[r2SCAN+rVV10] TiSn₂Se₄ (Pbam): magnetic moment per formula unit = 0.00 μB
[r2SCANh] CuBe₃S₄ (P4̄m2): magnetic moment per formula unit = 0.3 μB
[r2SCAN+rVV10] Zn₁₂Sb₂S₁₅ (Cm): magnetic moment per formula unit = 0.00 μB
[BEEF-vdW] Mn₁₂Ge₅ (R32) (remark: doubtful): magnetic moment per formula unit = 17.59 μB
[GGA-PBE] LaNi₉Ge₄ (I4/mcm): magnetic moment per formula unit = 0.00 μB
[optB88-vdW] TlNiGaF₆ (P312) (remark: another spin order may be lower): magnetic moment per formula unit = 2.00 μB
[r²SCAN] Rb₂SrBeH₆ (Cmc2₁): magnetic moment per formula unit = 0.00 μB
[r2SCAN+rVV10] SiB₃₉P₄₀ (P4̄): magnetic moment per formula unit = 0.00 μB
[r²SCAN] Ca₃NiSi₆ (R3m): magnetic moment per formula unit = 0.00 μB
[r2SCAN+U] MnV2O4 (I41/a): magnetic moment per formula unit = 1.00 μB
[HSE] KVHFBr₂ (Pmmm) (remark: another spin order may be lower): magnetic moment per formula unit = 2.00 μB
[r²SCAN] Fe3Ge (I4/mmm): magnetic moment per formula unit = 7.69 μB
[r2SCAN0] K₂HoF₅ (Pnma) (remark: 4f moments left out): magnetic moment per formula unit = 0.00 μB
[vdW-DF-cx] CaTi₃O₆ (P4/mmm) (remark: another spin order may be lower): magnetic moment per formula unit = 1.89 μB
[r²SCAN] Y2Zr2O7 (Fd-3m): magnetic moment per formula unit = 0.00 μB
[HISS] SmPtGe (Cmcm): magnetic moment per formula unit = 0.00 μB